Simulation summary

[DFT (PBEsol)] Nb8Al (Fmmm), Zr substituting for Nb (next to 2 Al and 12 Nb), 12.5% Zr: electronic density of states near the Fermi level (within about 0.4 eV) = 1.096 states/eV per atom
[a fit to the RPA's screening (on r2SCAN's bands)] tetragonal Zn₂SiTe₄ (I4̄, tetragonal): range-separation parameter μ = 1.17 Å⁻¹
[r2SCAN with HSE06 band edges] orthorhombic ZnAlON (Pmc2₁, orthorhombic), C incorporated on the O sublattice: (1-/2-) CTL above the VBM = 3.03 eV, (1-/2-) CTL below the CBM = 0.41 eV
[DFT (r2SCAN)] trigonal NaTb(SO₄)₂·H₂O (P3₁21, trigonal): volume per atom = 11.4 Å³/atom
[r2SCAN shifted to the HSE06 gap] tetragonal Nb₂Co₂InSb (I4̄2d, tetragonal): ordinary index no at 589 nm (E ⊥ c) = 7.44, n (E ∥ c, λ = 589 nm) = 7.48
[DFT (r2SCAN)] Rb2TlSbO3 (P213): ρ_calc = 5.44 g cm⁻³, formation energy ΔEcp relative to the most competing phases = -25 meV atom⁻¹, cohesive energy (E_coh) = 3.56 eV per atom
[DFT (r2SCAN)] sternbergite (AgFe₂S₃) (Cmce, orthorhombic): u_rms(Ag) along a at 298 K = 0.154 Å, RMS atomic displacement (Ag, b axis, 298 K) = 0.152 Å, rms vibrational amplitude of silver in the c direction at 298 K = 0.183 Å, u_rms(Fe) along a at 298 K = 0.107 Å, RMS atomic displacement (Fe, b axis, 298 K) = 0.111 Å, rms vibrational amplitude of iron in the c direction at 298 K = 0.126 Å
[DFT (r2SCAN)] trigonal Ba₃In₂NpO₉ (P3̄m1, trigonal): formation energy = -2.78 eV per atom